According to DFT (r2SCAN), V4Rh5As5 in I-4, no. 82 has an electric field gradient Vzz at V of 0.74 ×10²¹ V/m², an EFG asymmetry (V) of 0.57, a V quadrupolar coupling magnitude of 0.936 MHz and a highest ν_NQR(V) of 0.194 MHz.
At the DFT (r2SCAN) level, VFeRh4Zn2 in P4/mmm shows a shortest Rh–Zn distance of 2.58 Å, a shortest V–Rh distance of 2.58 Å and a shortest Fe–Rh distance of 2.59 Å.
At the DFT (r2SCAN) level, NiCuZn2 in P4/mmm, no. 123 shows a reflectivity (450 nm) of 42 %, a reflectivity (550 nm) of 57 %, a reflectivity (633 nm) of 70 % and a reflectivity (650 nm) of 71 %.
According to PBEsol+DMFT, TiMnCo4Pb2 in P4/nmm, no. 129 has a highest long-lived on-site d-electron moment in the paramagnetic (PM) phase of 3.636 μ_B and a largest instantaneous d-shell magnetic moment of 3.769 μ_B.
According to r2SCAN+U, AlCrSnO6 in P4_2nm, no. 102 has a Cr quadrupolar coupling magnitude of 27.2 MHz, a highest ν_NQR(Cr) of 13.7 MHz, an electric field gradient Vzz at Sn of 5.64 ×10²¹ V/m² and an EFG asymmetry (Sn) of 0.20.
According to r2SCAN+rVV10, CsCl-type CeTe has a cerium 5d density of states at the Fermi energy per eV per cerium atom of 0.42, a cerium 4f density of states at the Fermi energy per eV per cerium atom of 0.88, a tellurium 5s density of states at the Fermi energy per eV per tellurium atom of 0.001 and a tellurium 5p density of states at the Fermi energy per eV per tellurium atom of 0.033.
According to DFT-LDA, In5GaP3Sb3 in Pmm2, no. 25 (remark: doubtful: it includes the strain energy of another functional's geometry) has a ΔEf of -0.11 eV per atom.
At the hybrid DFT (HSE06) level, the Cu 2p3/2 XPS peak of Cu2CdGeTe4 in I-42m, no. 121 shows a binding energy relative to the valence band maximum of 930.11 eV.